Calculated properties

crystal	space group	system	theory	remark	result
BaSe₃	P-42₁m, #113	Se-site I (ISe), Wyckoff position 4e at (0.19, 0.69, 0.48)	r²SCAN+rVV10 with HSE06 band edges	-	transition level above valence band (+1/0) 0.97 eV; transition level below conduction band (+1/0) 0.94 eV; transition level above valence band (0/-1) 1.42 eV; transition level below conduction band (0/-1) 0.50 eV
BN	F-43m	S on N's site next to interstitial H	PBE0	S_N–H_i(+2) is lower with its parts further apart	transition level above valence band (+2/0) 2.91 eV
Ag₂MgSnS₄	P-42m, #111	S-site F (FS)	r²SCAN with HSE06 band edges	further charges may be stable	transition level above valence band (+1/-1) 1.05 eV; transition level below conduction band (+1/-1) 0.54 eV
double perovskite Sr₂YTaO₆	-	vacant Ta site (VTa)	r²SCAN with HSE06 band edges	-	transition level above valence band (-1/-4) 2.31 eV; transition level below conduction band (-1/-4) 3.17 eV; transition level above valence band (-4/-5) 2.52 eV; transition level below conduction band (-4/-5) 2.95 eV
La₂CuGaSe₅	Cmc2₁, #36	Ga antisite on the La site (GaLa), crystallographic site 4a located at 0, 0.12, 0	r²SCAN+rVV10 with HSE06 band edges	further charges may be stable	transition level above valence band (0/-1) 1.07 eV; transition level below conduction band (0/-1) 0.33 eV; transition level above valence band (-1/-2) 1.31 eV; transition level below conduction band (-1/-2) 0.09 eV
BaY₂Si₂O₇F₂	P-1, #2	H interstitial defect (Hᵢ)	r²SCAN with HSE06 band edges	-	transition level above valence band (+1/-1) 4.15 eV; transition level below conduction band (+1/-1) 2.78 eV
ZnBe₃Te₄	P-43m, #215	Be-site Al (AlBe)	DD-RSH-CAM	-	transition level above valence band (+1/-1) 2.55 eV; transition level below conduction band (+1/-1) 0.46 eV
C₉H₅CrNO₄	P2₁/c, #14	vacant O site (VO), Wyckoff position 4e at (0.45, 0.62, 0.05)	r²SCAN+rVV10 with HSE06 band edges	-	transition level above valence band (+1/0) 0.23 eV; transition level below conduction band (+1/0) 2.46 eV; transition level above valence band (0/-1) 2.31 eV; transition level below conduction band (0/-1) 0.38 eV